{"formula": "YAg6Ge2", "sg": "P4/mmm, No. 123", "xc": "r2SCAN meta-GGA", "E_above_hull [meV atom⁻¹]": 50, "cohesive energy of the solid [eV atom⁻¹]": 3.42, "Fermi-level density of states [per eV per atom]": 0.31, "unenhanced Sommerfeld coefficient γ [mJ/(mol K²)]": 6.57, "density [g/cc]": 8.72}
{"formula": "VFeRuPt", "sg": "Pmmm, No. 47", "xc": "r2SCAN meta-GGA", "E_above_hull [meV atom⁻¹]": 46, "cohesive energy of the solid [eV atom⁻¹]": 5.67, "Fermi-level density of states [per eV per atom]": 0.68, "unenhanced Sommerfeld coefficient γ [mJ/(mol K²)]": 6.36, "density [g/cc]": 12.24, "ΔHf (incl. SOC) [eV atom⁻¹]": -0.336}
{"formula": "Sr2Ir5Ga4", "sg": "Fmmm", "xc": "r2SCAN meta-GGA", "E_above_hull [meV atom⁻¹]": 62, "cohesive energy of the solid [eV atom⁻¹]": 5.15, "Fermi-level density of states [per eV per atom]": 0.57, "unenhanced Sommerfeld coefficient γ [mJ/(mol K²)]": 14.9, "density [g/cc]": 11.26, "ΔHf (incl. SOC) [eV atom⁻¹]": -0.534}
{"formula": "HfPSe", "sg": "Immm", "xc": "r2SCAN meta-GGA", "E_above_hull [meV atom⁻¹]": 48, "cohesive energy of the solid [eV atom⁻¹]": 5.33, "Fermi-level density of states [per eV per atom]": 0.14, "unenhanced Sommerfeld coefficient γ [mJ/(mol K²)]": 0.99, "density [g/cc]": 8.45, "ΔHf (incl. SOC) [eV atom⁻¹]": -1.236}
{"formula": "Ti3S3Se2Te", "sg": "R3, No. 146", "case": "at 0.5 GPa", "xc": "PBEsol+DMFT", "Sommerfeld parameter γ [mJ/(mol K²)]": 6.012}
{"formula": "dimagnesium plumbide (Mg2Pb)", "sg": "Fm-3m, No. 225", "xc": "r2SCAN meta-GGA", "S_vib(50 K) [J/(mol K)]": 16.2, "S_vib(100 K) [J/(mol K)]": 42.3, "S_vib(200 K) [J/(mol K)]": 83.7, "S_vib(298 K) [J/(mol K)]": 111.3, "S_vib(600 K) [J/(mol K)]": 162.0, "S_vib(1000 K) [J/(mol K)]": 200.1, "expt.": "standard entropy 119.3 J/(mol K) (298 K)"}
{"formula": "Nb2NiRh2", "sg": "C2/m, No. 12", "xc": "r2SCAN meta-GGA", "E_above_hull [meV atom⁻¹]": 81, "cohesive energy of the solid [eV atom⁻¹]": 6.02, "Fermi-level density of states [per eV per atom]": 0.85, "unenhanced Sommerfeld coefficient γ [mJ/(mol K²)]": 10.05, "density [g/cc]": 10.12}
{"formula": "Cu3Sn with Au on 12 of 30 Cu sites", "xc": "r2SCAN meta-GGA", "remark": "it fails the test of stability", "excess volume relative to the pure elements [%]": -6.12, "enthalpy of formation from the elements [eV/atom]": -0.0258, "reaction energy for formation from competing phases [eV/atom]": 0.079}
{"formula": "NiU2O6", "sg": "P321, No. 150", "xc": "r2SCAN+U", "S_vib(50 K) [J/(mol K)]": 14.4, "S_vib(100 K) [J/(mol K)]": 50.4, "S_vib(200 K) [J/(mol K)]": 131.4, "S_vib(298 K) [J/(mol K)]": 198.9, "S_vib(600 K) [J/(mol K)]": 339.3, "S_vib(1000 K) [J/(mol K)]": 450.0}
{"formula": "Ca2TiO4", "sg": "Pnma, No. 62", "xc": "a learned potential, harmonic, on a structure that the potential relaxed and DFT didn't", "MLIP ratio of the top to the bottom of the first phonon gap (1 if gapless)": 1.34, "ZPE (MLIP) [meV atom⁻¹]": 67.0, "harmonic lattice entropy at 298 K from ML force field phonons [J/(mol K)]": 130.9}
{"formula": "SrCu4Zn8", "sg": "I4/mmm, No. 139", "xc": "r2SCAN meta-GGA", "E_above_hull [meV atom⁻¹]": 50, "cohesive energy of the solid [eV atom⁻¹]": 2.38, "Fermi-level density of states [per eV per atom]": 0.40, "unenhanced Sommerfeld coefficient γ [mJ/(mol K²)]": 12.2, "density [g/cc]": 7.42}
{"formula": "MgPtZn", "sg": "Cmcm", "xc": "r2SCAN meta-GGA", "E_above_hull [meV atom⁻¹]": 35, "cohesive energy of the solid [eV atom⁻¹]": 3.60, "Fermi-level density of states [per eV per atom]": 0.34, "unenhanced Sommerfeld coefficient γ [mJ/(mol K²)]": 2.40, "density [g/cc]": 9.51, "ΔHf (incl. SOC) [eV atom⁻¹]": -0.624}
{"formula": "Co7Pd", "sg": "P-6m2", "case": "+1% biaxial strain in the (10-10) plane", "xc": "PBEsol+DMFT", "Sommerfeld parameter γ [mJ/(mol K²)]": 138.80}
{"formula": "NbZr2Zn3", "sg": "P4/mmm", "xc": "PBEsol+DMFT", "Sommerfeld parameter γ [mJ/(mol K²)]": 9.744}
{"formula": "CrMn2B6", "sg": "Immm, No. 71", "xc": "r2SCAN meta-GGA", "E_above_hull [meV atom⁻¹]": 131, "cohesive energy of the solid [eV atom⁻¹]": 5.46, "Fermi-level density of states [per eV per atom]": 0.11, "unenhanced Sommerfeld coefficient γ [mJ/(mol K²)]": 2.25, "density [g/cc]": 5.70}
{"formula": "Y3MgRh4", "sg": "R-3m, No. 166", "xc": "r2SCAN meta-GGA", "E_above_hull [meV atom⁻¹]": 0.0, "cohesive energy of the solid [eV atom⁻¹]": 5.28, "Fermi-level density of states [per eV per atom]": 0.34, "unenhanced Sommerfeld coefficient γ [mJ/(mol K²)]": 6.48, "density [g/cc]": 7.80}
{"formula": "BaLaZn2", "sg": "P4/mmm, No. 123", "xc": "r2SCAN meta-GGA", "E_above_hull [meV atom⁻¹]": 50, "cohesive energy of the solid [eV atom⁻¹]": 2.48, "Fermi-level density of states [per eV per atom]": 0.61, "unenhanced Sommerfeld coefficient γ [mJ/(mol K²)]": 5.80, "density [g/cc]": 5.65}
{"formula": "AgCrP2Se6", "sg": "C2", "xc": "r2SCAN+rVV10", "constant-volume heat capacity (Cv, 50 K) [J/(mol K)]": 86, "constant-volume heat capacity (Cv, 100 K) [J/(mol K)]": 154, "constant-volume heat capacity (Cv, 200 K) [J/(mol K)]": 208, "constant-volume heat capacity (Cv, 298 K) [J/(mol K)]": 228, "constant-volume heat capacity (Cv, 600 K) [J/(mol K)]": 243, "constant-volume heat capacity (Cv, 1000 K) [J/(mol K)]": 247}
{"formula": "Pd9AuIn2", "sg": "P4/mmm, No. 123", "xc": "r2SCAN meta-GGA", "E_above_hull [meV atom⁻¹]": 21, "cohesive energy of the solid [eV atom⁻¹]": 4.10, "Fermi-level density of states [per eV per atom]": 0.75, "unenhanced Sommerfeld coefficient γ [mJ/(mol K²)]": 21.2, "density [g/cc]": 12.12, "ΔHf (incl. SOC) [eV atom⁻¹]": -0.344}
{"formula": "Bi3Sb", "sg": "R3m", "xc": "r2SCAN+rVV10, quasi-harmonic to first order, at constant pressure, with the electrons' part, if any", "r2SCAN isobaric heat capacity at 300 K [J/(mol K)]": 99.6}
{"formula": "MgZn2-type YTc2", "xc": "r2SCAN meta-GGA", "E_above_hull [meV atom⁻¹]": 0.0, "cohesive energy of the solid [eV atom⁻¹]": 5.72, "Fermi-level density of states [per eV per atom]": 1.14, "unenhanced Sommerfeld coefficient γ [mJ/(mol K²)]": 8.04, "density [g/cc]": 8.60}
{"formula": "L12 PtNi3", "sg": "Pm-3m", "case": "+1% biaxial strain in the (110) plane", "xc": "PBEsol+DMFT", "Sommerfeld parameter γ [mJ/(mol K²)]": 43.16}
{"formula": "HfTe4", "sg": "P4/mcc, No. 124", "xc": "first-order quasi-harmonic phonons in HSE06 (with r2SCAN's k-mesh correction)", "HSE06 bulk modulus (Reuss average) at 300 K [GPa]": 28.9, "mean αL (HSE06, 300–1000 K) [ppm/°C]": 11.7, "orientationally averaged CLTE at T = 300 K calculated with HSE06 [ppm/°C]": 11.8, "HSE06-calculated mean Grüneisen constant at 300 K": 0.83, "Cp(300 K) from HSE06 [J/(mol K)]": 123.0, "(∂P/∂T)_V at 300 K (HSE06) [MPa/K]": 1.05}
{"formula": "L10 VIr", "xc": "PBEsol+DMFT", "Sommerfeld parameter γ [mJ/(mol K²)]": 6.612}
{"formula": "SrRuTeO6", "sg": "P-31m, No. 162", "xc": "PBEsol+DMFT", "Sommerfeld parameter γ [mJ/(mol K²)]": 22.059}
{"formula": "LaCePd6", "sg": "P4/mmm, No. 123", "xc": "r2SCAN meta-GGA", "E_above_hull [meV atom⁻¹]": 0.0, "cohesive energy of the solid [eV atom⁻¹]": 4.90, "Fermi-level density of states [per eV per atom]": 0.52, "unenhanced Sommerfeld coefficient γ [mJ/(mol K²)]": 9.68, "density [g/cc]": 10.51}
{"formula": "In4AsP3", "sg": "P-43m, No. 215", "xc": "r2SCAN+rVV10", "S_vib(50 K) [J/(mol K)]": 39.2, "S_vib(100 K) [J/(mol K)]": 99.2, "S_vib(200 K) [J/(mol K)]": 196.8, "S_vib(298 K) [J/(mol K)]": 267.2, "S_vib(600 K) [J/(mol K)]": 400.0, "S_vib(1000 K) [J/(mol K)]": 500.0}
{"formula": "TiAu2Cu(110)", "sg": "P4/mmm, No. 123", "case": "8.4 Å film", "xc": "PBEsol+DMFT", "Sommerfeld parameter γ [mJ/(mol K²)]": 18.156}
{"formula": "EuNi2SiP", "sg": "I4mm, No. 107", "xc": "r2SCAN meta-GGA", "E_above_hull [meV atom⁻¹]": 8, "cohesive energy of the solid [eV atom⁻¹]": 4.77, "Fermi-level density of states [per eV per atom]": 0.71, "unenhanced Sommerfeld coefficient γ [mJ/(mol K²)]": 8.30, "density [g/cc]": 7.28}
{"formula": "SiO2-MgO glass (31 mol% MgO, balance SiO2)", "xc": "r2SCAN+rVV10", "remark": "a learned potential made the glass", "vibrational entropy (300 K) [k_B per atom]": 1.77, "E_ZPE [meV atom⁻¹]": 96.9}
{"formula": "ScHf2Mn9", "sg": "P1", "xc": "r2SCAN meta-GGA", "E_above_hull [meV atom⁻¹]": 56, "cohesive energy of the solid [eV atom⁻¹]": 3.90, "Fermi-level density of states [per eV per atom]": 0.70, "unenhanced Sommerfeld coefficient γ [mJ/(mol K²)]": 19.8, "density [g/cc]": 7.71, "ΔHf (incl. SOC) [eV atom⁻¹]": -0.080}
{"formula": "PuF5", "sg": "I4/m", "xc": "r2SCAN+rVV10", "constant-volume heat capacity (Cv, 50 K) [J/(mol K)]": 40.8, "constant-volume heat capacity (Cv, 100 K) [J/(mol K)]": 78.0, "constant-volume heat capacity (Cv, 200 K) [J/(mol K)]": 111.6, "constant-volume heat capacity (Cv, 298 K) [J/(mol K)]": 127.8, "constant-volume heat capacity (Cv, 600 K) [J/(mol K)]": 142.8, "constant-volume heat capacity (Cv, 1000 K) [J/(mol K)]": 147.0}